Simulation summary

Formula	Symmetry	Method	Result
BeSe$_2$	Pnnm, orthorhombic	SCAN	cell volume (6 atoms) 106.4 Å³
TaMoN2	P-3m1	SevenNet-l3i5 (machine-learned potential)	unit cell volume 43.69 Å³; number of atoms in the cell 4; volume per atom 10.92 Å³
ZrPt	Cmcm	r2SCAN+D4	unit cell volume (Z = 4) 152.2 Å³
Zn$_4$STe$_3$	Cm, monoclinic	HSE06	volume of the unit cell 424.8 Å³; number of formula units Z 2
AgAuF$_5$	P$\bar{1}$, triclinic	PBEsol	conventional cell volume 108.7 Å³; number of formula units Z 1
CrF3	R-3c	PBEsol	unit cell volume (hexagonal axes, 24 atoms) 280.1 Å³; volume per atom 11.67 Å³
NiIn2PuO8	C2/m	r2SCAN+U	unit cell volume 302.2 Å³; number of formula units Z 2; volume per atom 12.59 Å³
AgSrI$_3$Br$_3$	P1, triclinic	PBEsol	conventional cell volume (8 atoms) 318.9 Å³
Y$_2$ZnF$_8$	C2/m, monoclinic	r2SCAN+D3(BJ)	cell volume V (Z = 2) 286.1 Å³
TiZr$_2$S$_3$H$_3$Cl$_3$	Cm, monoclinic	MACE-MPA-0+D3(BJ) (machine-learned potential)	cell volume V 415.2 Å³; number of atoms in the cell 24
YSbBr$_6$	R$\bar{3}$, rhombohedral	r2SCAN+rVV10	unit cell volume (hexagonal axes, Z = 3) 764.6 Å³
Zr$_2$PbSrO$_6$	Pmm2, orthorhombic	MACE-MPA-0 (machine-learned potential)	unit cell volume (Z = 1) 150.6 Å³
NaCdAs	F-43m	PET-MAD-S 1.6 (machine-learned potential)	volume of the unit cell (12 atoms) 278.1 Å³
Al$_2$Ga$_3$InAs$_2$Sb$_4$	Cm, monoclinic	PBE	volume of the conventional unit cell (Z = 2) 693.5 Å³
MoZr$_5$N$_6$	C2/m, monoclinic	r2SCAN	cell volume (Z = 2) 281.5 Å³
B$_4$PAs$_2$Sb	R3m, rhombohedral	vdW-DF-cx	cell volume (hexagonal axes) 350.3 Å³; number of atoms in the cell 24